First-principles data

calcium rhodium oxide (CaRh3O6) in P2_1/m by r2SCAN meta-GGA -> hole mass (along b) 12 m_e, hole mass (at 4° from a) 19 m_e, hole mass (at 4° from the normal to the ab plane) 28 m_e
La2YAuTe5 in Cmc21 by r2SCAN+rVV10 -> hole mass (along a) 0.13 m_e, hole mass (along c) 0.56 m_e, hole mass (along b) 1.0 m_e